{"compound": "alpha-dibismuth trimolybdenum dodecaoxide", "method": "HSE", "ε_s": 21.2, "experiment": "static permittivity 19 (ceramic, at microwave frequency)"}
{"compound": "(001) Cu₂TaTi surface", "space_group": "P4/nmm, #129", "system": "slab: large", "method": "r²SCAN", "E_ads(H) from r2SCAN [eV]": -0.125}
{"compound": "interface of In₀.₁₂₅Al₀.₃₇₅Ga₀.₅As with In₀.₃₇₅Al₀.₆₂₅As₀.₂₅P₀.₇₅, coherently strained to (001)-oriented Al₀.₁₈₇₅Ga₀.₈₁₂₅As", "method": "HSE06+SOC", "conduction band offset (In₀.₃₇₅Al₀.₆₂₅As₀.₂₅P₀.₇₅ relative to In₀.₁₂₅Al₀.₃₇₅Ga₀.₅As) [eV]": -0.108, "valence band offset (In₀.₁₂₅Al₀.₃₇₅Ga₀.₅As relative to In₀.₃₇₅Al₀.₆₂₅As₀.₂₅P₀.₇₅) [eV]": 0.507, "theoretical bandgap of In₀.₁₂₅Al₀.₃₇₅Ga₀.₅As [eV]": 1.679, "theoretical bandgap of In₀.₃₇₅Al₀.₆₂₅As₀.₂₅P₀.₇₅ [eV]": 2.078}
{"compound": "GePa₂S₆", "space_group": "Pnnm, #58", "method": "r²SCAN+rVV10", "EFG V_zz (Pa) [×10²¹ V/m²]": 9.89, "η of the EFG at Pa": 0.02, "EFG V_zz (Ge) [×10²¹ V/m²]": -2.15, "η of the EFG at Ge": 0.17, "size of the Ge NMR quadrupolar coupling C_Q [MHz]": 10.2, "highest nuclear quadrupole resonance frequency of germanium [MHz]": 1.70}